Calculated properties

BaPd3Ge2 in No. 191 by r2SCAN => mean Bader charge (Ba) 1.30 e, mean Bader charge (Pd) -0.50 e, mean Bader charge (Ge) 0.10 e